First-principles data

Compound	Space group	Theory	Result
samarium oxyiodide (SmOI)	P4/nmm	r2SCAN+rVV10	conventional cell volume (6 atoms) 147.7 Å³
Sr2NbSnO6	P4/mmm	PBE	conventional cell volume 139.5 Å³; number of atoms in the cell 10; volume per atom 13.95 Å³